orthorhombic CeTbSe3 (space group Fddd, #70) / r²SCAN / unit-cell volume (80 atoms): 2550 Å³
tetragonal BaMg6In2 (space group P4/mmm, #123) / HSE06 / unit-cell volume (Z = 1): 242.0 Å³ / volume per atom: 26.89 Å³
tetragonal Mn3Pt12Cu (space group P4/mmm, #123) / SevenNet-0 (machine-learned potential) / unit-cell volume: 242.9 Å³ / number of atoms in the cell: 16
trigonal GaScN2 (space group P3m1, #156) / vdW-DF-cx / unit-cell volume: 51.43 Å³ / number of formula units Z: 1
monoclinic C28H14O6 (space group P21/c, #14) / SevenNet-0+D3(BJ) (machine-learned potential) / unit-cell volume: 928.3 Å³ / number of formula units Z: 2
tetragonal RbMg4Sb2As (space group P4/mmm, #123) / r²SCAN+rVV10 / unit-cell volume (Z = 1): 230.1 Å³ / volume per atom: 28.76 Å³
triclinic GdZrO4 (space group P-1, #2) / r²SCAN / unit-cell volume (Z = 12): 946.1 Å³
cubic MoPd12 (space group Im-3, #204) / r²SCAN / unit-cell volume: 402.2 Å³ / number of formula units Z: 2
orthorhombic Zr2Be2Tl (space group Cmmm, #65) / r²SCAN / unit-cell volume (Z = 2): 170.3 Å³ / volume per atom: 17.03 Å³
tetragonal fluorine (space group I4/m, #87) / PET-MAD-S 1.6+D3(BJ) (machine-learned potential) / unit-cell volume: 244.1 Å³ / number of atoms in the cell: 16
Pt3Zn5 (space group Cmmm) / r²SCAN+SOC / unit-cell volume: 225.8 Å³ / number of formula units Z: 2
orthorhombic Cs2LiNbTe4 (space group Fddd, #70) / r²SCAN+rVV10 / unit-cell volume: 2596 Å³ / number of atoms in the cell: 64 / volume per atom: 40.56 Å³
cubic Lu2Ni2O7 (space group Fd-3m, #227) / HSE06 / unit-cell volume (88 atoms): 905.7 Å³
rhombohedral BiHgO3 (space group R3, #146) / r²SCAN+D4 / unit-cell volume (hexagonal axes): 442.8 Å³ / number of formula units Z: 6 / volume per atom: 14.76 Å³
tetragonal Mg5OTe4 (space group I-4m2, #119) / r²SCAN / unit-cell volume (20 atoms): 541.9 Å³
beta-germanium(IV) nitride (space group P63/m, #176) / PBE / unit-cell volume: 177.7 Å³ / number of formula units Z: 2